DFT results

As2 S1 Sc3 (space group Immm)
functional: r2SCAN
Eliashberg coupling constant λ: 0.22
relative contribution of the three lowest phonon branches to λ: 11 %
superconducting transition temperature: 0.00 K
superconducting Tc from anisotropic theory: 0.00 K
Sommerfeld constant γ including the electron-phonon factor (1 + λ): 4.9 mJ/(K² mol of formula units)
total density of states at E_F (spin up + spin down): 0.28 per eV per atom